TiSbS2 [C2/c] by r2SCAN => wavelength of the reflectance dip 410 nm, dip reflectance 34 %
SrCaPdSi3 [Fmmm] by r2SCAN => wavelength of the reflectance dip 540 nm, dip reflectance 36 %